r²SCAN+rVV10 gives CuAu (101) on Zr-terminated calcium zirconate (010) (orthorhombic perovskite type) (remark: this method failed a lab check: a work of adhesion's change between two substrates) a work of interfacial separation per unit area of 1.13 J/m², a min(W_sep, 2γ_metal) of 1.13 J/m² and a wetting angle of 101 deg.
r²SCAN+rVV10 predicts that P4/mmm MnPt(101) on Fd-3m LaRh2(111) has an interface separation energy of 2.96 J/m², a minimum atom–atom distance between film and substrate of 2.66 Å and a work function of MnPt minus that of LaRh2 of 2.04 eV.
r²SCAN+rVV10 gives titanium dioxide (110) (P4_2/mnm) grown on niobium iron antimonide (110) (F-43m) an interface separation energy of 1.27 J/m², a minimum atom–atom distance between film and substrate of 1.93 Å and a dipole-induced potential shift at the interface of 0.816 eV.
r²SCAN+rVV10 predicts that Fm-3m TiN(100) on P4/nmm LaOF(001) (remark: this method failed a lab check: work of separation) has an interface separation energy of 0.997 J/m².
r²SCAN+rVV10 gives I-42d ZnSnAs2(100) on I-42d ZnGeAs2(100), fit 3 an interface separation work (W_sep) of 1.91 J/m², a d_min across the interface of 2.42 Å and a dipole-induced energy shift at the interface of -0.22 eV.
r²SCAN+rVV10 gives V3Sn (110) (Pm-3n) grown on hafnium oxide (10-1) (P2_1/c) (remark: this method failed a lab check: work of separation) an interface separation energy of 3.25 J/m².
r²SCAN+rVV10 gives molybdenum ditelluride (0001) (P6_3/mmc) grown on CdZnTe2 (112) (P-4m2) [zincblende (110)] an interface separation energy of 0.22 J/m², a minimum atom–atom distance between film and substrate of 3.81 Å and a dipole-induced potential shift at the interface of -0.02 eV.
r²SCAN+rVV10 predicts that PdHg (110) (P4/mmm) grown on germanium monosulfide (100) (Pnma) (remark: this method failed a lab check: work of separation) has an interface separation energy of 1.17 J/m².
r²SCAN+rVV10 predicts that tin disulfide (0001) (P-3m1) grown on zirconia (111) (Fm-3m), fit 2 has an interface separation energy of 0.290 J/m², a minimum atom–atom distance between film and substrate of 3.00 Å and a dipole-induced potential shift at the interface of -0.00832 eV.
r²SCAN+rVV10 gives sodium iodide (110) (Fm-3m) grown on aluminum phosphide (110) (F-43m) an interface separation energy of 0.313 J/m², a minimum atom–atom distance between film and substrate of 2.71 Å and a dipole-induced potential shift at the interface of -0.825 eV.
r²SCAN+rVV10 gives barium zincate (01-12) (P3_121) grown on lead zirconate (001) (Pbam) an interface separation energy of 1.76 J/m², a minimum atom–atom distance between film and substrate of 1.98 Å and a dipole-induced potential shift at the interface of -0.26 eV.
r²SCAN+rVV10 gives niobium arsenide (101) (I4_1md) grown on InGaO3 (10-10) (P6_3/mmc) (remark: this method failed a lab check: work of separation) an interface separation energy of 1.52 J/m².
r²SCAN+rVV10 gives Ga4GeO8 (001) (C2/m) grown on TaRuSb (110) (F-43m) an interface separation energy of 2.60 J/m², a minimum atom–atom distance between film and substrate of 1.90 Å and a dipole-induced potential shift at the interface of 1.19 eV.
r²SCAN+rVV10 predicts that Ta3B2 (111) (P4/mbm) grown on HgCdO2 (11-1) (C2/m) (remark: this method failed a lab check: work of separation) has an interface separation energy of 4.48 J/m².
r²SCAN+rVV10 predicts that Fm-3m Ir2P(110) on F-43m ZnS(110) (remark: this method failed a lab check: work of separation) has an interface separation energy of 1.63 J/m².
r²SCAN+rVV10 predicts that Pm-3m CoAl(110) on I4/mmm Hf3Te2(001) has an interface separation energy of 0.713 J/m², a minimum atom–atom distance between film and substrate of 2.52 Å and a work function of CoAl minus that of Hf3Te2 of 0.937 eV.